First-principles data

O4 S1 Te3 Zr4 (No. 107) by r²SCAN+D3(BJ) → volume of the conventional unit cell (24 atoms) 456.7 Å³
Be1 S5 Sr2 Zr1 (No. 36) by r²SCAN → unit cell volume (36 atoms) 800.3 Å³